NbCa₅O₆ (C2/m, monoclinic), +1.2% uniaxial strain along [100] / r2SCAN / lowest Γ-point phonon frequency excluding acoustic modes (imaginary reported as negative) 108.3 cm⁻¹